First-principles data

We ran r2SCAN meta-GGA on La<sub>2</sub>IrO<sub>5</sub> (#87) and found that its field gradient Vzz (La) is -5.32 ×10²¹ V/m², its field gradient's asymmetry (La) is 0.48, its quadrupole coupling size (La) is 26.5 MHz and its highest NQR line (La) is 5.55 MHz. We ran r2SCAN meta-GGA on Y<sub>2</sub>Ni<sub>4</sub>InGa<sub>3</sub> (#115) and found that its field gradient Vzz (Y) is 3.72 ×10²¹ V/m², its field gradient's asymmetry (Y) is 0.12, its field gradient Vzz (In) is -7.59 ×10²¹ V/m², its field gradient's asymmetry (In) is 0.00, its quadrupole coupling size (In) is 142 MHz and its highest NQR line (In) is 23.6 MHz. When Rb<sub>2</sub>U<sub>2</sub>ZrS<sub>6</sub> (#12) is calculated with r²SCAN+rVV10, the field gradient Vzz (Rb) is -5.71 ×10²¹ V/m², the field gradient's asymmetry (Rb) is 0.10, the quadrupole coupling size (Rb) is 18.4 MHz, the highest NQR line (Rb) is 9.22 MHz, the field gradient Vzz (Zr) is -0.64 ×10²¹ V/m² and the field gradient's asymmetry (Zr) is 0.82. When Fe<sub>2</sub>PdAl<sub>3</sub> (#123) is calculated with r2SCAN meta-GGA, the field gradient Vzz (Fe) is 2.00 ×10²¹ V/m², the field gradient's asymmetry (Fe) is 0.00, the field gradient Vzz (Pd) is -1.09 ×10²¹ V/m², the field gradient's asymmetry (Pd) is 0.00, the quadrupole coupling size (Pd) is 17.4 MHz and the highest NQR line (Pd) is 5.23 MHz. When Pt<sub>5</sub>AlGe (#123) is calculated with r2SCAN meta-GGA, the field gradient Vzz (Al) is -0.31 ×10²¹ V/m², the field gradient's asymmetry (Al) is 0.00, the quadrupole coupling size (Al) is 1.11 MHz, the highest NQR line (Al) is 0.333 MHz, the field gradient Vzz (Ge) is 1.22 ×10²¹ V/m² and the field gradient's asymmetry (Ge) is 0.00. We ran r²SCAN+rVV10 on Tl4TeSe5 (I4/m) and found that its field gradient Vzz (Tl) is -7.33 ×10²¹ V/m², its field gradient's asymmetry (Tl) is 0.99, its field gradient Vzz (Te) is -21.7 ×10²¹ V/m² and its field gradient's asymmetry (Te) is 0.00. We ran r²SCAN+rVV10 on Ba5Sb2 (C2/c) and found that its field gradient Vzz (Sb) is 6.34 ×10²¹ V/m², its field gradient's asymmetry (Sb) is 0.81, its quadrupole coupling size (Sb) is 83.3 MHz and its highest NQR line (Sb) is 22.7 MHz. We ran r²SCAN+rVV10 on MgZn<sub>2</sub>Br<sub>6</sub> (#15) and found that its field gradient Vzz (Mg) is -0.28 ×10²¹ V/m², its field gradient's asymmetry (Mg) is 0.94, its quadrupole coupling size (Mg) is 1.34 MHz, its highest NQR line (Mg) is 0.359 MHz, its field gradient Vzz (Zn) is 2.14 ×10²¹ V/m² and its field gradient's asymmetry (Zn) is 0.18.